DFT results

Q: What does PET-OMat-S+D3(BJ) (machine-learned potential) give for ScI₃ (space group No. 148) (-1.5% biaxial strain in the (0001) plane)?
A: The V/N is 36.3 Å³ per atom.

Q: What does r²SCAN give for CrCuTeO₆ (space group No. 102)?
A: The V/N is 10.3 Å³ per atom.

Q: What does r2SCAN+rVV10 give for RbLi2Sc3O6 (space group R3m)?
A: The V/N is 11.5 Å³ per atom.

Q: What does r2SCAN+U give for CuCo2(PO4)2 (space group P-1)?
A: The V/N is 11.1 Å³ per atom.

Task: estimate the HSE06 result for CuGeSiAs₃ (space group No. 9).
Answer: V/N 21.3 Å³ per atom

Q: What does r2SCAN+U+rVV10 give for MnLiCsCl₆ (space group No. 149)?
A: The V/N is 29.0 Å³ per atom.

Q: What does r²SCAN give for Ga₂Zn₂LaCa (space group No. 164)?
A: The V/N is 22.3 Å³ per atom.

Q: What does r²SCAN give for AlIn₂Sc₄N₇ (space group No. 160)?
A: The V/N is 11.3 Å³ per atom.

Q: What does r²SCAN give for Ga₂Au₂Mg₂Sr (space group No. 166)?
A: The V/N is 21.9 Å³ per atom.

Q: What does r2SCAN+rVV10 give for trigonal Bi₂Mg₃?
A: The V/N is 27.5 Å³ per atom.

Q: What does r²SCAN give for Co₂ZrSi₃ (space group No. 139)?
A: The V/N is 13.8 Å³ per atom.

Task: estimate the LDA result for TiTa (space group No. 129) (4 + 4 superlattice).
Answer: V/N 16.5 Å³ per atom